Computed values

H as an interstitial at the interface of C49-TiSi2(021) on Si(110), 1.19×10¹⁴ per cm²
functional: HSE06
remark: the contact is strongly strained; an idealized interface; the same calculation in r2SCAN failed its lab check
energy relative to the main interface site (as an interstitial, in the interior of Si): 1.81 eV
energy relative to the main interface site (as an interstitial, in the interface): -0.04 eV
energy relative to the main interface site (as an interstitial, in the interior of C49-TiSi2): 1.03 eV

Si in place of Ga at the interface of Au(001) on GaAs(001), 1.56×10¹⁴ per cm²
functional: HSE06
remark: a lone dopant may differ; an idealized interface; the same calculation in r2SCAN failed its lab check on Si and Ge
energy relative to the main interface site (in place of Ga, in the interior of GaAs): 1.12 eV
energy relative to the main interface site (in place of Ga, in the third atomic layer of GaAs): 0.28 eV
energy relative to the main interface site (in place of Ga, in the first atomic layer of GaAs): 0.00 eV

interfacial N-site Se in the AlN/GaN(0001) heterostructure, at a coverage of 2.85 × 10¹⁴ atoms cm⁻²
functional: HSE06
energy relative to the main interface site (in place of N, in the interior of GaN): 0.00 eV
energy relative to the main interface site (in place of N, in the fourth atomic layer of GaN): 0.00 eV
energy relative to the main interface site (in place of N, in the second atomic layer of GaN): 0.07 eV
energy relative to the main interface site (in place of N, in the interior of AlN): 0.74 eV

Se-for-Ge or Se-for-Si substitution at the heterointerface of SiO$_2$ on (001)-oriented Si$_{0.5}$Ge$_{0.5}$, at a coverage of 1.62 × 10¹⁴ atoms cm⁻²
functional: HSE06
remark: another sort of site lies lower; energies inside the oxide are probably several eV too high; a lone dopant may differ; an idealized interface; this method failed its lab check
energy relative to the main interface site (in place of Ge, in the interior of Si0.5Ge0.5): 0.89 eV
energy relative to the main interface site (in place of Si, in the second atomic layer of Si0.5Ge0.5): 0.00 eV
energy relative to the main interface site (in place of O, in the interface): -1.44 eV
energy relative to the main interface site (in place of Si, in the interior of SiO2): 7.58 eV